When Sr2ScTaO6 [P4/mmm] is calculated with SevenNet-0+D3(BJ) (machine-learned potential), the unit cell volume (Z = 1) is 134.0 Å³. We ran PET-MAD-S 1.6 (machine-learned potential) on ScV₂ [I4/mmm] and found that its conventional cell volume is 100.7 Å³, its number of atoms in the cell is 6 and its volume per atom is 16.78 Å³. We ran r2SCAN+rVV10 on C₇H₅Cl₂O₂Re [P2₁/m] and found that its cell volume is 425.7 Å³ and its number of formula units Z is 2. When Zr12Mn2CuAu [Cmmm] is calculated with vdW-DF3-opt2, the cell volume is 631.4 Å³, the number of formula units Z is 2 and the volume per atom is 19.73 Å³. We ran PET-OMat-S (machine-learned potential) on Au₂PbP₂ [Cmcm] and found that its unit cell volume (Z = 4) is 433.7 Å³ and its volume per atom is 21.68 Å³. We ran PET-OMAD-S (machine-learned potential) on RbKTe [F-43m] and found that its unit cell volume (12 atoms) is 566.9 Å³. We ran DFT (PBE) on wurtzite InN [P63mc] and found that its conventional cell volume is 64.41 Å³ and its number of atoms in the cell is 4. We ran B3LYP on TaNbAs2 [Pc] and found that its conventional cell volume is 143.5 Å³ and its number of atoms in the cell is 8. We ran DFT (PBEsol) on Ba₃SrAsBiO [Imm2] and found that its volume of the conventional unit cell (14 atoms) is 459.1 Å³. We ran DFT (r2SCAN) on Co₈Ga [I4/mmm] and found that its conventional cell volume is 199.8 Å³ and its number of formula units Z is 2. When HfPtGa [P-6m2] is calculated with MS2, the unit cell volume (Z = 1) is 49.44 Å³. We ran DFT (PBEsol) on SrMgS₂O₈ [R-3] and found that its cell volume (hexagonal axes, 36 atoms) is 420.1 Å³. When VCo₂Ga₃ [P4/mmm] is calculated with DFT (r2SCAN), the unit-cell volume (Z = 1) is 75.66 Å³ and the volume per atom is 12.61 Å³. When LaZn4 [Cmcm] is calculated with SOGGA, the unit cell volume (20 atoms) is 371.3 Å³. We ran r2SCAN+SOC on W₂Ru [P4/mmm] and found that its cell volume (Z = 2) is 91.61 Å³ and its volume per atom is 15.27 Å³. When K₃PtIn [P-3m1] is calculated with DFT (r2SCAN), the unit cell volume (10 atoms) is 471.6 Å³ and the volume per atom is 47.16 Å³.